* W4MnSi2 (I4/mcm): r2SCAN cell volume V (56 atoms) 793.0 Å³
* AlN: vdW-DF-C09 cell volume V 42.42 Å³, number of atoms in the cell 4, volume per atom 10.60 Å³
* AgCuCdSnSe4 (C2): MACE-MPA-0 (machine-learned potential) cell volume V 434.3 Å³, number of formula units Z 2, volume per atom 27.15 Å³
* BiInSb2Se6 (Imm2): PBEsol cell volume V (20 atoms) 508.7 Å³, volume per atom 25.43 Å³
* ScAl (Cmcm): r2SCAN cell volume V 315.0 Å³, number of atoms in the cell 16, volume per atom 19.69 Å³
* Tc33Ni9Pd22 (P-6m2): r2SCAN cell volume V (Z = 1) 885.8 Å³, volume per atom 13.84 Å³
* RbLiAl2Se4 (Ima2): HSEsol cell volume V (32 atoms) 994.6 Å³, volume per atom 31.08 Å³
* MgPbC4N4S4 (I-4): r2SCAN0 cell volume V (Z = 2) 569.5 Å³
* Cs2PtHfTe4 (P2/m): r2SCAN cell volume V 299.8 Å³, number of formula units Z 1
* KPb2MgZnV3O12 (Cc): r2SCAN+U cell volume V 1110 Å³, number of formula units Z 4
* MoSe3 (Imma): r2SCAN+SOC cell volume V (Z = 4) 367.5 Å³
* CoPdPt2Se6 (R-3): vdW-DF-C09 cell volume V (hexagonal axes, Z = 3) 592.4 Å³
* BaCa3Se4 (Pm-3m): PBEsol cell volume V 226.6 Å³, number of atoms in the cell 8
* Cu2HgSn2O4 (C2/m): r2SCAN+rVV10 cell volume V 1920 Å³, number of atoms in the cell 144
* Sn7S6Se (R-3): PET-MAD-S 1.6 (machine-learned potential) cell volume V (hexagonal axes, 42 atoms) 1060 Å³, volume per atom 25.25 Å³
* orthorhombic CrB: r2SCAN0 cell volume V (8 atoms) 78.48 Å³